- Ti3MoGa2 (Cmmm): r²SCAN cell volume (Z = 2) 187.1 Å³
- Cs3RbCu4(SO4)8 (P-1): r2SCAN+U cell volume 701.8 Å³, number of atoms in the cell 48
- Cu2Co3O8 (P-1): r2SCAN+U cell volume (13 atoms) 117.3 Å³, volume per atom 9.020 Å³
- Ba3Ti2O7 (Fmm2): rigid-ion Morse (force field) (remark: doubtful) cell volume (48 atoms) 685.5 Å³
- PdPt3Si4 (Pm): PBE cell volume 122.3 Å³, number of formula units Z 1
- AgCu2PTe4 (I-42m): PBEsol cell volume 421.0 Å³, number of atoms in the cell 16
- CsLi14TaSb4S20 (P2_1): r2SCAN+rVV10 cell volume (Z = 2) 1842 Å³, volume per atom 23.03 Å³
- Mg4MnTaN6 (C2): r²SCAN cell volume (Z = 2) 238.6 Å³, volume per atom 9.940 Å³
- orthorhombic sodium tetrafluoroborate: r²SCAN cell volume (24 atoms) 278.7 Å³, volume per atom 11.61 Å³
- CsBe4As3 (P4/mmm): PBEsol cell volume (Z = 1) 146.5 Å³, volume per atom 18.31 Å³
- SnGeSi14 (Cm): PET-OMat-S (machine-learned potential) cell volume 685.4 Å³, number of formula units Z 2, volume per atom 21.42 Å³
- rocksalt lead sulfide: SevenNet-l3i5 (machine-learned potential) cell volume (8 atoms) 217.0 Å³